Computed values

When copper selenophosphate [P-43m] (-0.5% (001) biaxial strain) is calculated with DFT (r2SCAN) (remark: without LO-TO splitting), the top optical phonon is 321 cm⁻¹.
We ran DFT (r2SCAN) on La3Ni2Pt13 [P6/mmm] and found that its plasma frequency is 4.00 eV, its rms Fermi velocity is 3.97 ×10⁵ m/s, its resistivity times mean free path is 13.3 ×10⁻¹⁶ Ω m², its lowest plasma frequency is 3.85 eV, its highest plasma frequency is 4.28 eV and its resistivity times mean free path along best axis is 11.2 ×10⁻¹⁶ Ω m².
We ran r2SCAN+U on SrMg14NiO16 [Pmmm] and found that its quadrupole coupling size (Ni) is 41.7 MHz and its highest NQR line (Ni) is 20.9 MHz.
When Nb5Cu4Si4 [I4/m] is calculated with DFT (r2SCAN), the resistivity at 300 K of a square wire 8 nm wide in r2SCAN, with any correction for spin-orbit coupling is 57.2 μΩ cm, the Drude lifetime of the electrons at 300 K in r2SCAN, with any correction for spin-orbit coupling is 21.6 fs, the phonon-limited resistivity at 77 K by Ziman's formula in r2SCAN, with any correction for spin-orbit coupling is 3.99 μΩ cm, the plasma energy in r2SCAN, with any correction for spin-orbit coupling is 2.52 eV, the rise of the phonon-limited resistivity with temperature at 300 K in r2SCAN, with any correction for spin-orbit coupling is 0.391 % per K and the ratio of the highest to the lowest resistivity by direction is 1.44.
We ran DFT (r2SCAN) on Cu4Pd2Sr3As6 [I-4m2] and found that its density is 6.80 g/cm³, its energy above competing phases is 16 meV/atom, its cohesive energy is 3.77 eV/atom and its states at Fermi level is 0.24 per eV per atom.
When LaRbSiSe4 [P2_1/m] is calculated with r2SCAN+rVV10, the energy above hull is 0.0 meV/atom, the cohesive energy is 4.47 eV/atom and the density is 4.55 g/cm³.
When the vacancy–H complex (V_O–H_i) in anatase titanium(IV) oxide is calculated with DFT (r2SCAN) (remark: the atom fills the vacancy), the transition level above valence band (+3/+1) is 2.31 eV.
We ran hybrid DFT (HSE06) on V2EuCaO6 [Pmn2_1] and found that its calculated band gap is 0.00 eV.